First-principles data

- monoclinic calcium ytterbium iodide (CaYbI4) (P2/m, no. 10): r2SCAN+rVV10 energy above hull 2 meV/atom, cohesive energy 3.51 eV/atom, density 5.00 g/cm³, formation energy with spin-orbit coupling -1.756 eV/atom